r2SCAN, against HSE06's band edges run on orthorhombic CdSiN₂ (Pna2₁, #33), N-site C finished: donor ionisation energy (EC − ED) = 2.34 eV, dopant acceptor level above the VBM = 1.43 eV, depth of the deepest CTL from the closest band edge = 1.38 eV
rSCAN run on tetragonal MnMgSe₂ (P4/mmm, #123), superlattice with 1/1 periodicity (remark: not the ground state) finished: magnetization M = 1.25 μ_B/atom
r2SCAN+rVV10 run on SrRhBi (P21/m) finished: volume-specific absorption cross-section σ_abs/V of a small sphere in H₂O (400–700 nm) = 19 μm²/μm³, volume-specific absorption cross-section σ_abs/V of a small sphere in H₂O (700–1350 nm) = 4.2 μm²/μm³
r2SCAN+U run on alluaudite-type NaMnFe₂P₃O₁₂ finished: energy above the ground-state hull = 0.0 meV atom⁻¹, density = 3.58 g/cm³; vs observed: density = 3.62 g/cm³ (alluaudite, calculated from X-ray cell)
DFT-r2SCAN run on trigonal Nb₂YKCs₂O₈ (P3m1, #156) finished: enthalpy of formation = -2.84 eV per atom
DFT-r2SCAN run on rhombohedral SnFe₃Mg₂ (R3̄m, #166) (remark: metallic, and in good metals electrons carry most of the heat) finished: B/G = 1.72, longitudinal sound velocity vL = 5.33 km/s, shear sound velocity = 3.05 km/s, Debye velocity = 3.39 km/s, Debye temperature θD = 396 K, minimum lattice thermal conductivity κ_min = 0.98 W m⁻¹ K⁻¹
DFT-HSE06 run on orthorhombic ZrS₃ (Cmcm, #63), S-site N, 8g (0.2, 0.91, 0.25) finished: ε(+/0) − Ev = 0.07 eV, Ec − ε(+/0) = 1.76 eV, ε(0/−) − Ev = 1.12 eV, Ec − ε(0/−) = 0.70 eV
DFT-PBEsol run on monoclinic TiAl₂BaO₆ (P2₁/c, #14), 2.5 GPa finished: V/N = 12.3 Å³ per atom
PET-OMat-S (machine-learned potential) run on OsGaCl6 (R-3m) (remark: not the ground state) finished: modulus of rigidity (Hill average) = 3.27 GPa, Young's modulus E in the Hill approximation = 8.14 GPa, elastic constant C11 = 7.08 GPa, elastic constant C12 = 1.21 GPa, elastic constant C13 = 0.07 GPa, elastic constant C33 = 44.97 GPa
DFT-r2SCAN run on tetragonal PtCo₂V₂ (P4/mbm, #127) finished: enthalpy of formation = -0.25 eV per atom
DFT-r2SCAN run on rhombohedral AmGd₆O₁₂ (R3̄, #148) finished: magnetization M = 0.00 μ_B/atom
HSE06 with spin–orbit coupling run on stannite-type CdCu₂GeTe₄ finished: intrinsic a-axis conductivity per unit relaxation time (σa/τ) at T = 300 K = 0.00012 ×10¹⁸ per Ω m s, intrinsic a-axis conductivity per unit relaxation time (σa/τ) at T = 600 K = 0.038 ×10¹⁸ per Ω m s, intrinsic a-axis conductivity per unit relaxation time (σa/τ) at T = 900 K = 0.34 ×10¹⁸ per Ω m s, ratio of c-axis electrical conductivity to relaxation time at 300 K without doping = 0.00012 ×10¹⁸ per Ω m s, ratio of c-axis electrical conductivity to relaxation time at 600 K without doping = 0.038 ×10¹⁸ per Ω m s, ratio of c-axis electrical conductivity to relaxation time at 900 K without doping = 0.32 ×10¹⁸ per Ω m s